Pb5Hg7Ag2Nb2S4 (space group Pm) / DFT-r2SCAN / unit-cell volume (40 atoms): 982.0 Å³
CeZr6O14 (cerium zirconium oxide) (space group Pmm2) / r2SCANh / unit-cell volume: 483.0 Å³ / number of atoms in the cell: 42 / volume per atom: 11.50 Å³
NbPt3 intermetallic (space group Pm-3m) / DFT-PBEsol / unit-cell volume: 61.60 Å³ / number of formula units Z: 1
WZn3 intermetallic (space group Pm-3m) / DFT-PBE / unit-cell volume: 56.66 Å³ / number of formula units Z: 1 / volume per atom: 14.17 Å³
SrAuSi (space group P-6m2) / DFT-PBEsol / unit-cell volume: 71.72 Å³ / number of atoms in the cell: 3 / volume per atom: 23.91 Å³
Sc6As2PSe3 (space group C2/m) / PET-OMat-S (machine-learned potential) / unit-cell volume (24 atoms): 485.5 Å³
Zn2ZrTi intermetallic (space group P4mm) / DFT-r2SCAN / unit-cell volume (4 atoms): 68.08 Å³ / volume per atom: 17.02 Å³
Hg4SeTe3 (space group P3m1) / DFT-r2SCAN / unit-cell volume: 273.0 Å³ / number of formula units Z: 1
ScMnGa3 intermetallic (space group P4/mmm) / DFT-PBE / unit-cell volume (15 atoms): 246.3 Å³
Ni2CoSe4 (nickel cobalt selenide) (space group Cm) / DFT-r2SCAN / unit-cell volume (Z = 2): 235.3 Å³ / volume per atom: 16.81 Å³
scheelite-type MoCaO4 / r2SCAN+rVV10 / unit-cell volume: 307.6 Å³ / number of atoms in the cell: 24
Li2RhGa (space group F-43m) / DFT-HSE06 / unit-cell volume (Z = 4): 210.0 Å³ / volume per atom: 13.13 Å³